DFT results

compound & symmetry & theory & result \\
\hline
V$_2$ReO$_6$ & P$\bar{3}$1m, No. 162 & DFT (r2SCAN) & largest local moment 1.25 Bohr magnetons; μ_0M_s 0.65 T; absolute DOS spin polarization at E$_F$ 99 %; ferromagnetic stabilization energy relative to the lowest competing magnetic order 10 meV per magnetic atom \\
Y$_2$InN$_3$ & P$\bar{3}$m1, No. 164 & DFT-PBE & stiffness matrix element C33 295.8 GPa; stiffness matrix element C44 71.87 GPa; Poisson's ratio from the Hill-averaged bulk and shear moduli 0.268; isotropic aggregate V$_P$ 6.455 km/s; v$_t$ (polycrystal) 3.636 km/s; θ$_D$^el 498.1 K \\